monoclinic K₂CuGaS₃ (C2/m, no. 12)
functional: r2SCANh
unit cell volume (Z = 4): 749.6 Å³
volume per atom: 26.77 Å³

orthorhombic Sn₂VReS₈ (Imm2, no. 44)
functional: HSE06+D3(BJ)
unit cell volume: 444.1 Å³
number of formula units Z: 2

Sn6Ge2SSe5Te2 (Pm)
functional: PET-OMat-S (machine-learned potential)
unit cell volume (16 atoms): 459.6 Å³
volume per atom: 28.72 Å³

rhombohedral ordered Cd₀.₅Zn₀.₅Te (R3m, no. 160)
functional: DFT-r2SCAN
unit cell volume (hexagonal axes, 12 atoms): 382.6 Å³

β-GaSe
functional: r2SCAN+D3(BJ)
unit cell volume (Z = 4): 196.0 Å³
volume per atom: 24.50 Å³

tetragonal VNiSi₂ (I4/mmm, no. 139)
functional: DFT-r2SCAN
unit cell volume: 94.96 Å³
number of formula units Z: 2

ThZrRu2 (Fm-3m)
functional: DFT-PBEsol
unit cell volume: 306.2 Å³
number of formula units Z: 4
volume per atom: 19.14 Å³

tetragonal Sc₂Te (P4/nmm, no. 129)
functional: PET-MAD-S 1.6 (machine-learned potential)
unit cell volume (Z = 2): 157.9 Å³
volume per atom: 26.32 Å³

tetragonal CuAl₈ (I4/mmm, no. 139)
functional: DFT-HSE06
unit cell volume (18 atoms): 283.3 Å³

rhombohedral KLiNb₂O₆ (R3, no. 146)
functional: SevenNet-l3i5 (machine-learned potential)
unit cell volume (hexagonal axes): 397.3 Å³
number of formula units Z: 3

Cs2LiIrO6 (Fm-3m)
functional: SOGGA11-X
unit cell volume: 632.5 Å³
number of formula units Z: 4
volume per atom: 15.81 Å³

rhombohedral CaZnCdSeO₆ (R3, no. 146)
functional: DFT (LDA)
remark: doubtful: the cells may differ in a second way, such as a distortion that only some of them made, so their differences needn't come from the stated change
unit cell volume (hexagonal axes): 333.2 Å³
number of atoms in the cell: 30

Heusler TiRu₂Al
functional: DFT-PBEsol
unit cell volume (16 atoms): 218.8 Å³

rhombohedral ZrCuNi₃Ga (R3m, no. 160)
functional: PET-OMat-S (machine-learned potential)
unit cell volume (hexagonal axes): 238.9 Å³
number of atoms in the cell: 18

hexagonal MgZnY (P6̄2m, no. 189)
functional: DFT-PBEsol
unit cell volume: 207.4 Å³
number of atoms in the cell: 9
volume per atom: 23.05 Å³

orthorhombic Mg₄Cr₂O₇ (Cmce, no. 64)
functional: PBE+U
unit cell volume: 546.5 Å³
number of atoms in the cell: 52